First-principles data

Q: What does r2SCAN+U+rVV10 give for C5H12MnN2O9 (space group P-1, triclinic)?
A: The elastic constant (C11) is 53.1 GPa, the elastic constant (C12) is 16.2 GPa, the elastic constant (C13) is 17.4 GPa, the elastic constant (C22) is 30.2 GPa, the elastic constant (C23) is 26.8 GPa and the elastic constant (C33) is 66.1 GPa.

Task: estimate the r2SCAN+rVV10 result for PdSiS3 (space group C2/m) (at 600 K).
Answer: lattice thermal conductivity within one 100 nm grain (a) 0.51 W/(m K), lattice thermal conductivity within one 100 nm grain (b) 17 W/(m K) and lattice thermal conductivity within one 100 nm grain (c) 0.72 W/(m K)

Q: What does r2SCAN+U+rVV10 shifted to the HSE06 gap give for jokokuite (MnSO4·5H2O)?
A: The refractive index at 589 nm (at 6° from c) is 1.53, the refractive index at 589 nm (at 16° from b) is 1.54 and the refractive index at 589 nm (nearly perpendicular to the bc plane) is 1.54.

Q: What does r2SCAN give for La6Ga2Bi (space group Immm)?
A: The states at the Fermi level is 0.77 per eV per atom.

Q: What does r2SCAN give for AgCuMgY (space group F-43m, cubic)?
A: The plasma frequency is 5.55 eV, the rms Fermi velocity is 5.93 ×10⁵ m/s and the resistivity times mean free path is 10.1 ×10⁻¹⁶ Ω m².

Q: What does r2SCAN+rVV10 give for the I4/mmm MoSi2(001)/R-3 MgPdF6(01-12) interface (remark: this method failed a lab check: work of separation)?
A: The work of separation is 3.61 J/m².

Q: What does CHGNet 0.3.0 (machine-learned potential) give for ZnFeLa2O6 (space group R-3, rhombohedral) (at 5 GPa)?
A: The volume is 12.0 Å³/atom.

Task: estimate the r2SCAN result for AlLaSrS4 (space group P2_1/m, monoclinic) (remark: elastically unstable).
Answer: elastic constant (C46) -5.9 GPa

Q: What does r2SCAN give for a disordered solid solution of Co0.733Fe0.267Al (space group Pm-3m, cubic)?
A: The mixing energy is 9.6 meV/atom, the interaction parameter is 0.099 eV per shared site, the density is 6.23 g/cm³ and the volume above Vegard's law is -3.2 %.

Q: What does r2SCAN give for HfZrIn2 (space group Cmmm) (remark: metallic, and in good metals electrons carry most of the heat)?
A: The bulk over shear modulus is 1.79, the longitudinal sound speed is 4.35 km/s, the transverse sound speed is 2.46 km/s, the mean sound speed is 2.74 km/s, the Debye temperature is 293 K and the minimum lattice thermal conductivity is 0.67 W/(m K).

Task: estimate the r2SCAN+U result for MgV2(PO4)2(OH)2 (space group P-1).
Answer: formation energy -2.43 eV/atom

Q: What does r2SCAN give for Ti6CuCo5 (space group Cmmm, orthorhombic) (-2% equibiaxial strain in (100))?
A: The theoretical band gap is 0.00 eV.